Simulation summary

At the PET-OMat-S (machine-learned potential) level, tetragonal Zn<sub>8</sub>SnSiGe<sub>2</sub> [I4/mmm, tetragonal] shows a volume of the unit cell of 458.0 Å³, a number of formula units Z of 2 and a volume per atom of 19.08 Å³.
At the revPBE level, tetragonal Ba<sub>2</sub>TeS [P4/mmm, tetragonal] shows a volume of the unit cell of 160.9 Å³ and a number of formula units Z of 1.
According to DFT (LDA), tetragonal Sr<sub>3</sub>Lu<sub>2</sub>O<sub>5</sub>Te [P4/mmm, tetragonal] has a volume of the unit cell of 196.7 Å³, a number of formula units Z of 1 and a volume per atom of 17.88 Å³.
At the DFT-PBEsol level, Sc6MgCdC2 [Fm-3m] shows a volume of the unit cell of 751.3 Å³, a number of atoms in the cell of 40 and a volume per atom of 18.78 Å³.
At the r²SCAN+U level, Lu2CuO4 [I4/mmm] shows a volume of the unit cell of 164.4 Å³ and a number of atoms in the cell of 14.
According to revTPSS, gallium(III) antimonide-I has a volume of the unit cell (8 atoms) of 229.7 Å³ and a volume per atom of 28.71 Å³.
At the DFT-r2SCAN level, monoclinic Ti<sub>2</sub>TaC [C2/m, monoclinic] shows a volume of the unit cell (160 atoms) of 2315 Å³ and a volume per atom of 14.47 Å³.
According to DFT-r2SCAN, TaPSe [Immm] has a volume of the unit cell (Z = 4) of 210.4 Å³.
At the rev-vdW-DF2 level, orthorhombic AlB<sub>2</sub>N<sub>3</sub> [Amm2, orthorhombic] shows a volume of the unit cell of 239.6 Å³, a number of atoms in the cell of 24 and a volume per atom of 9.984 Å³.
At the r²SCAN+D3(BJ) level, triclinic ordered In<sub>0.75</sub>Ga<sub>0.25</sub>BiS [P1, triclinic] shows a volume of the unit cell (12 atoms) of 352.6 Å³.
At the DFT-r2SCAN level, Mg2Cd3Hg3Te8 [P222] shows a volume of the unit cell of 559.5 Å³ and a number of atoms in the cell of 16.
At the DFT-r2SCAN level, orthorhombic Ga<sub>2</sub>AlAs<sub>3</sub> [Imm2, orthorhombic] shows a volume of the unit cell (Z = 2) of 273.6 Å³.
At the DFT-PBE level, hexagonal Sc<sub>5</sub>Ge<sub>3</sub> [P6<sub>3</sub>/mcm, hexagonal] shows a volume of the unit cell of 324.8 Å³ and a number of atoms in the cell of 16.
At the GFN1-xTB (tight binding) level, tetragonal RuNi<sub>3</sub>Si<sub>8</sub> [P4/mmm, tetragonal] shows a volume of the unit cell (Z = 1) of 182.2 Å³.
At the DFT-r2SCAN level, hexagonal Ni<sub>3</sub>GaGe<sub>2</sub> [P6/mmm, hexagonal] shows a volume of the unit cell (Z = 1) of 82.98 Å³.
At the PET-OMat-S (machine-learned potential) level, Ca6AgAuSn4 [I4/mmm] shows a volume of the unit cell of 654.1 Å³ and a number of formula units Z of 2.
At the DFT-r2SCAN level, rhombohedral PdTiS<sub>2</sub> [R-3m, rhombohedral] shows a volume of the unit cell (hexagonal axes, Z = 3) of 219.6 Å³ and a volume per atom of 18.30 Å³.
At the SevenNet-0 (machine-learned potential) level, Hf2GaC [P63/mmc] shows a volume of the unit cell of 133.5 Å³ and a number of formula units Z of 2.
According to r²SCAN+rVV10, Cu4ZrS4 [I-42m] has a volume of the unit cell (18 atoms) of 325.8 Å³.
According to DFT-r2SCAN, ScHf2Zn6 [P6/mmm] has a volume of the unit cell (Z = 1) of 149.8 Å³ and a volume per atom of 16.65 Å³.
At the DFT-r2SCAN level, monoclinic K<sub>8</sub>Rh<sub>3</sub>O<sub>8</sub> [C2/m, monoclinic] shows a volume of the unit cell (Z = 2) of 789.3 Å³.
According to DFT-PBEsol, monoclinic KMgCuO<sub>2</sub> [P2/c, monoclinic] has a volume of the unit cell (Z = 2) of 158.9 Å³.
According to r²SCAN+D4, rhombohedral Cu<sub>8</sub>SF<sub>6</sub> [R-3, rhombohedral] has a volume of the unit cell (hexagonal axes, Z = 3) of 534.5 Å³.
According to DFT-HSE06, Y4Cu4O4SeS3 [I4mm] has a volume of the unit cell of 498.2 Å³ and a number of atoms in the cell of 32.